r²SCAN+D3(BJ) predicts that SnP2O6F2 [P-3] has a unit cell volume of 144.6 Å³ and a number of formula units Z of 1.